bismuth scandate (BiScO3) (space group P21/c, no. 14)
functional: r2SCAN
molar heat capacity at constant volume at 50 K: 20.5 J/(mol K)
molar heat capacity at constant volume at 100 K: 45.0 J/(mol K)
molar heat capacity at constant volume at 200 K: 83.0 J/(mol K)
molar heat capacity at constant volume at 298 K: 101.0 J/(mol K)
molar heat capacity at constant volume at 600 K: 118.0 J/(mol K)
molar heat capacity at constant volume at 1000 K: 122.0 J/(mol K)

LiZrSe2 (space group P-3m1, no. 164)
functional: r2SCAN
molar heat capacity at constant volume at 50 K: 27.6 J/(mol K)
molar heat capacity at constant volume at 100 K: 62.4 J/(mol K)
molar heat capacity at constant volume at 200 K: 87.2 J/(mol K)
molar heat capacity at constant volume at 298 K: 93.6 J/(mol K)
molar heat capacity at constant volume at 600 K: 98.4 J/(mol K)
molar heat capacity at constant volume at 1000 K: 99.2 J/(mol K)

BaNp(PO4)2 (space group C2/c, no. 15)
functional: r2SCAN
molar heat capacity at constant volume at 50 K: 43 J/(mol K)
molar heat capacity at constant volume at 100 K: 96 J/(mol K)
molar heat capacity at constant volume at 200 K: 163 J/(mol K)
molar heat capacity at constant volume at 298 K: 204 J/(mol K)
molar heat capacity at constant volume at 600 K: 262 J/(mol K)
molar heat capacity at constant volume at 1000 K: 284 J/(mol K)

B19 TiAu
functional: r2SCAN
molar heat capacity at constant volume at 50 K: 18.6 J/(mol K)
molar heat capacity at constant volume at 100 K: 35.4 J/(mol K)
molar heat capacity at constant volume at 200 K: 45.4 J/(mol K)
molar heat capacity at constant volume at 298 K: 47.8 J/(mol K)
molar heat capacity at constant volume at 600 K: 49.4 J/(mol K)
molar heat capacity at constant volume at 1000 K: 49.6 J/(mol K)

Zr3ZnN (space group Cmcm, no. 63)
functional: r2SCAN
molar heat capacity at constant volume at 50 K: 24.5 J/(mol K)
molar heat capacity at constant volume at 100 K: 64.5 J/(mol K)
molar heat capacity at constant volume at 200 K: 98.0 J/(mol K)
molar heat capacity at constant volume at 298 K: 110.5 J/(mol K)
molar heat capacity at constant volume at 600 K: 120.5 J/(mol K)
molar heat capacity at constant volume at 1000 K: 123.0 J/(mol K)

Ba2LaAlTe5 (space group Cmc21, no. 36)
functional: r2SCAN+rVV10
molar heat capacity at constant volume at 50 K: 123.3 J/(mol K)
molar heat capacity at constant volume at 100 K: 180.9 J/(mol K)
molar heat capacity at constant volume at 200 K: 210.6 J/(mol K)
molar heat capacity at constant volume at 298 K: 217.8 J/(mol K)
molar heat capacity at constant volume at 600 K: 222.3 J/(mol K)
molar heat capacity at constant volume at 1000 K: 224.1 J/(mol K)

CaCuSF (space group P4/nmm, no. 129)
functional: r2SCAN
molar heat capacity at constant volume at 50 K: 23.2 J/(mol K)
molar heat capacity at constant volume at 100 K: 53.6 J/(mol K)
molar heat capacity at constant volume at 200 K: 82.0 J/(mol K)
molar heat capacity at constant volume at 298 K: 90.8 J/(mol K)
molar heat capacity at constant volume at 600 K: 97.6 J/(mol K)
molar heat capacity at constant volume at 1000 K: 98.8 J/(mol K)

C4H14MnN8O6 (space group P-1)
functional: r2SCAN+rVV10
molar heat capacity at constant volume at 50 K: 73 J/(mol K)
molar heat capacity at constant volume at 100 K: 158 J/(mol K)
molar heat capacity at constant volume at 200 K: 267 J/(mol K)
molar heat capacity at constant volume at 298 K: 356 J/(mol K)
molar heat capacity at constant volume at 600 K: 538 J/(mol K)
molar heat capacity at constant volume at 1000 K: 653 J/(mol K)

Mg2TeO5 (space group C2/c)
functional: r2SCAN
molar heat capacity at constant volume at 50 K: 12.0 J/(mol K)
molar heat capacity at constant volume at 100 K: 44.8 J/(mol K)
molar heat capacity at constant volume at 200 K: 107.2 J/(mol K)
molar heat capacity at constant volume at 298 K: 143.2 J/(mol K)
molar heat capacity at constant volume at 600 K: 181.6 J/(mol K)
molar heat capacity at constant volume at 1000 K: 192.8 J/(mol K)

Sr3PbNiO6 (space group R-3c, no. 167)
functional: r2SCAN+U
molar heat capacity at constant volume at 50 K: 44 J/(mol K)
molar heat capacity at constant volume at 100 K: 114 J/(mol K)
molar heat capacity at constant volume at 200 K: 199 J/(mol K)
molar heat capacity at constant volume at 298 K: 234 J/(mol K)
molar heat capacity at constant volume at 600 K: 263 J/(mol K)
molar heat capacity at constant volume at 1000 K: 271 J/(mol K)

Sc3GaN (space group Pm-3m, no. 221)
functional: r2SCAN
molar heat capacity at constant volume at 50 K: 19.0 J/(mol K)
molar heat capacity at constant volume at 100 K: 55.5 J/(mol K)
molar heat capacity at constant volume at 200 K: 92.5 J/(mol K)
molar heat capacity at constant volume at 298 K: 107.0 J/(mol K)
molar heat capacity at constant volume at 600 K: 119.5 J/(mol K)
molar heat capacity at constant volume at 1000 K: 123.0 J/(mol K)

Hf3TiN4 (space group R-3m, no. 166)
functional: r2SCAN
molar heat capacity at constant volume at 50 K: 28.8 J/(mol K)
molar heat capacity at constant volume at 100 K: 71.2 J/(mol K)
molar heat capacity at constant volume at 200 K: 125.6 J/(mol K)
molar heat capacity at constant volume at 298 K: 156.8 J/(mol K)
molar heat capacity at constant volume at 600 K: 186.4 J/(mol K)
molar heat capacity at constant volume at 1000 K: 194.4 J/(mol K)